Simulation summary

(100)-oriented Ca2Zn3Ga4Ge surface [P-4m2], outermost layer CaZn2Ga2, subsurface CaZnGa2Ge and, on the other side, outermost layer CaZnGa2Ge, subsurface CaZn2Ga2
functional: r²SCAN
avg. surface energy γs: 0.86 J/m^2
isotropic part of the mean tensile surface stress: 2.0 N/m

Rb6Au2IBr3 [C2]
functional: r²SCAN
CBM effective mass: 0.76 m₀

Ca2PO3N [Pnma], holes
functional: r2SCAN with spin–orbit coupling
maximum power factor divided by relaxation time at 300 K: 8.9 ×10¹⁰ W/(m K² s)
maximum power factor divided by relaxation time at 600 K: 20 ×10¹⁰ W/(m K² s)
maximum power factor divided by relaxation time at 900 K: 28 ×10¹⁰ W/(m K² s)

Mn2RhZn [F-43m]
functional: r²SCAN
real part ε1 of the complex permittivity for 633 nm light: 3.3
optical dielectric constant (imaginary part, 633 nm): 22

Pt3PdSe8 [R-3m], applied [11-20]–[0001] shear of +1.8%
functional: HSE06+D3(BJ)
calculated electronic band gap: 0.0 eV

scheelite-type KTcO4 [I41/a], vanadium replacing technetium
functional: r2SCAN with HSE06 band edges
N_unpaired (q = +1): 1
N_unpaired (q = 0): 0.00
N_unpaired (q = -1): 1
N_unpaired (q = -2): 0.00

PtAg6Au5 [Immm]
functional: r²SCAN
interband part of Im ε(ω) at a photon energy of 3 eV: 7.8
interband part of Im ε(ω) at a photon energy of 5 eV: 4.5

C10H14N4O2 [Cc]
functional: r2SCAN+rVV10
hole effective mass along the a axis: 3.9 m₀
effective hole mass along the ab-plane normal: 14 m₀
hole eff. mass (b direction): 18 m₀

Na2TlSbI6 [R3], magnesium replacing sodium (site 1 of 2), 1 out of 8
functional: r2SCAN+rVV10
calculated largest gap near EF: 1.923 eV
calculated ε(lowest unoccupied) − ε(highest occupied): 0.000 eV

MgFe6P4 [P-6m2]
functional: r²SCAN
real part ε1 of the complex permittivity for 633 nm light: 5.0
optical dielectric constant (imaginary part, 633 nm): 18

KCa4(BO3)3 [Ama2], fluorine replacing oxygen, 4b position, fractional coordinates 0.25, 0.03, 0.59, optimal growth conditions for forming the defect
functional: r2SCAN with HSE06 band edges
ΔEf(q = +1) with the Fermi energy at the VBM: -2.77 eV
ΔEf(q = 0) with the Fermi energy at the VBM: 2.57 eV
ΔEf(q = -1) with the Fermi energy at the VBM: 7.36 eV

Ba2YWO6 [R-3m]
functional: r2SCAN+U
total magnetic moment per atom: 0.0 μB/atom